Computed values

[HSEsol] CaAg4SnTe4 [P4mm]: net magnetic moment μ = 0.00 μB per atom